First-principles data

We ran GGA-PBEsol on Ga₃ScC₃ in P6̄m2 and found that its volume of the unit cell (Z = 1) is 96.16 Å³.

We ran MACE-MPA-0 (machine-learned potential) on AuKPSe₃ in C2/m and found that its unit cell volume (Z = 4) is 678.9 Å³.

We ran GGA-PBEsol on AuCu3-type Pd₃La and found that its volume of the conventional unit cell is 71.54 Å³ and its number of atoms in the cell is 4.

When In₂Au₄PBi in I4/mmm is calculated with PET-OMat-S (machine-learned potential), the unit cell volume (16 atoms) is 367.5 Å³.

We ran MACE-MPA-0 (machine-learned potential) on Ge₄AsP₃ in I4mm and found that its volume of the conventional unit cell is 309.7 Å³ and its number of atoms in the cell is 16.

When Nb₂Ag₄TlKS₈ in Pm is calculated with GGA-PBEsol, the cell volume (Z = 1) is 428.8 Å³.

When La2Rh3PdSi4 in P-4m2 is calculated with r²SCAN, the cell volume V (10 atoms) is 177.7 Å³.

We ran GGA-PBE on ZrNbC in P3m1 and found that its volume of the unit cell is 46.41 Å³, its number of atoms in the cell is 3 and its volume per atom is 15.47 Å³.

When Co₂Mg₃Nd₄ in P2/m is calculated with DFT-LDA, the conventional cell volume (Z = 1) is 211.3 Å³ and the volume per atom is 23.48 Å³.

When NiCu5Al6 in Cmmm is calculated with GGA-PBEsol, the cell volume V (24 atoms) is 303.6 Å³ and the volume per atom is 12.65 Å³.

When Cu5FeGa4Rh2O13 in P-6m2 is calculated with r2SCAN+U+rVV10, the volume of the unit cell (25 atoms) is 278.5 Å³ and the volume per atom is 11.14 Å³.

We ran PET-OMat-S (machine-learned potential) on chalcopyrite ZnSnAs2 in I-42d and found that its unit cell volume is 421.4 Å³ and its number of formula units Z is 4.